Task: estimate the r2SCAN meta-GGA result for WTiTa₂Si₄ (Pmm2, No. 25) (remark: doubtful).
Answer: lattice constant c 5.059 Å

Task: estimate the r2SCAN meta-GGA result for InAl₂P₃ (P6₃22, No. 182) (-2.4% (101̄0) biaxial strain).
Answer: lattice constant c 5.879 Å, density 4.168 g/cm³, mean distance to the nearest neighbour 2.538 Å, shortest distance from Al to its first shell of neighbours 2.490 Å, longest distance from Al to its first shell of neighbours 2.671 Å and strain normal to the (10-10) plane 2.299 %

Q: What does HSE06 hybrid DFT give for CsMg4SbAs2 (P4/mmm) (+2% biaxial strain in the (100) plane)?
A: The lattice constant c is 11.38 Å, the density is 3.473 g/cm³, the mean distance to the nearest neighbour is 2.862 Å, the shortest distance from Mg to its first shell of neighbours is 2.630 Å, the longest distance from Mg to its first shell of neighbours is 3.247 Å and the strain normal to the (100) plane is -0.520 %.

Q: What does r2SCAN meta-GGA give for Mo substituting for Ta in TaP (I41md) (1 in 18) (remark: doubtful: the k-mesh, or the interpolation on it, may be too coarse)?
A: The lattice constant c is 11.40 Å.